Task: estimate the DFT-r2SCAN result for Ti3TaC2Ge2 (Pmm2).
Answer: largest Ta–ligand distance in the first coordination shell 2.232 Å

Q: What does DFT-r2SCAN give for ditantalum pentoxide (C2/m) (biaxially strained by +2% in the (100) plane)?
A: The largest Ta–ligand distance in the first coordination shell is 2.074 Å and the lattice strain perpendicular to the (100) planes is -1.106 %.